Calculated properties

Ti5Si4 [P41212], (211) surface by DFT (r2SCAN) → surface energy γ 2.18 J/m^2
C1 Y5 [R-3m, No. 166], lattice parameters set to La5C values by r²SCAN+SOC → electronic density of states near the Fermi level (within about 0.2 eV) 1.312 states/eV per atom
Al1 In1 O3 [Pnma, No. 62] by DFT (r2SCAN) → root-mean-square displacement of In along one axis at 298 K 0.062 Å, root-mean-square displacement of Al along one axis at 298 K 0.058 Å, root-mean-square displacement of O along one axis at 298 K 0.067 Å
Sr2RuGaO6 [Fm-3m] by DFT (PBEsol) (remark: not the ground state; without LO-TO splitting) → highest phonon wavenumber at q = 0 (without LO–TO splitting) 810 cm^-1
Mn1 O8 W2 Y1 [P1, No. 1] by r²SCAN+U → highest spin moment in any atom-centred sphere 4.08 μB
MnCmO4 [I41/amd, No. 141] by r²SCAN+U → conduction-band effective mass parallel to the ab plane 6.9 m_0, electron effective mass along c 2.3 m_0
Th2NiP2 [P63/mmc] by DFT (r2SCAN) → mass density 9.30 g/cm³, energy relative to the most stable decomposition products -12 meV atom⁻¹, cohesive energy Ec 6.15 eV/atom, total density of states (TDOS) at EF 0.26 per eV per atom
Rh2 Sn1 Y1 [I4/mmm, No. 139] by DFT (PBEsol) → frequency of the lowest Γ-point optical mode (negative values denote imaginary frequencies) 124.8 cm^-1, ρph(300 K) in the ab plane 42.34 micro-ohm cm, phonon-induced electrical resistivity in the c direction at room temperature 6.657 micro-ohm cm, λep 0.230, electronic MFP λe (T = 300 K) 11.35 nm
ThAs2 [P4/nmm] by DFT (r2SCAN) → reflectance dip wavelength 530 nm, reflectance at the dip minimum 32 %
Hg1 Mg1 P4 Sn2 [I-4, No. 82] by r²SCAN+rVV10 and r²SCAN (remark: signs depend on the cell's orientation) → piezoelectric matrix element d14 (strain-charge form) 3.5 pC/N, piezoelectric matrix element d15 (strain-charge form) 0.5 pC/N, piezoelectric matrix element d31 (strain-charge form) 0.5 pC/N, piezoelectric matrix element d36 (strain-charge form) 2.1 pC/N
Al1 In1 Te4 Zn1 [I-4, No. 82] by DFT (PBEsol) → formation energy from the elements -0.36 eV/atom
cubic TiN(100)/SiO2(001) [P43212] interface by r²SCAN+rVV10 → d_min (film–substrate) 1.92 Å
lanthanum copper oxysulfide [P4/nmm, No. 129], O vacancy (V_{O}), under the most favorable growth conditions for the defect by r²SCAN with HSE06 band edges (remark: further charges may be stable) → defect formation energy at the valence band maximum (q = +2) -0.07 eV, defect formation energy at the valence band maximum (q = +1) 1.25 eV, defect formation energy at the valence band maximum (q = 0) 3.46 eV
Al6 Cu2 Ni1 Pt1(010) surface [Cm, No. 8], 8.3 Å thick film by DFT (PBEsol) → electronic density of states near the Fermi level (within about 0.2 eV) 0.342 states/eV per atom
hexagonal C(0001)/anti-PbCl2-type Cs2S(001) interface by r²SCAN+rVV10 (remark: this method failed a lab check: work of separation) → work of separation 0.279 J/m^2
Ge4 Pd1 Pt3 Zr4 [P-43m, No. 215] by DFT (PBEsol) → mean atomic volume 19.1 Å³ per atom